DFT results

When hexagonal SrCuP (space group P-6m2, hexagonal) is calculated with HSE12, the volume of the conventional unit cell is 62.91 Å³ and the number of atoms in the cell is 3.